Calculated properties

| compound | symmetry | case | functional | remark | result |
|---|---|---|---|---|---|
| CsRb2MnO4 | I-42m, #121 | - | PET-OMat-S (machine-learned potential) | - | V/N 22.6 A^3/atom |
| HfSnS3 | Pnma, #62 | calculated at 300 K | r²SCAN+rVV10 | - | κ_ph 2.1 W m-1 K-1; isotopically pure lattice thermal conductivity 2.1 W m-1 K-1; κ_lat (grain size 100 nm) 1.5 W m-1 K-1; lattice thermal diffusivity 1.3 mm²/s; C_V 1.61 MJ/(m³ K); heat-capacity-weighted anharmonic linewidth-to-frequency ratio in percent 2.6 |
| SrNi2Si2 | I4/mmm | -3.6% biaxial strain in the (001) plane, other dimensions held | r²SCAN | - | lowest zone-center optical phonon frequency (negative if imaginary) 157.3 1/cm |
| P63mc MoN(10-10) on Pm-3m KZnF3(100) | - | - | r²SCAN+rVV10 | - | minimum interfacial distance 1.92 angstrom |
| LaMg15 | P-6m2, #187 | - | r²SCAN | - | enthalpy of formation 0.02 eV per atom |
| RuCuTi2 | Fm-3m | - | LDA | - | bulk modulus B 201 GPa |
| Cs4PtO4 | I4/m, #87 | (0 0 1) facet, 8.8 Å slab | r²SCAN | doubtful: the gap is so narrow that the bands may be crossed or inverted | calculated E_g 0.05 eV |
| NaCaYCdF8 | I-4m2, #119 | - | r²SCAN | - | 4d orbital population per Y atom (occupied states) 0.9; centre of gravity of the occupied Y 4d states with respect to the top of the valence band -2.24 eV; 4d orbital population per Cd atom (occupied states) 10; centre of gravity of the occupied Cd 4d states with respect to the top of the valence band -4.53 eV; 2p orbital population per F atom (occupied states) 5.7; centre of gravity of the occupied F 2p states with respect to the top of the valence band -1.44 eV |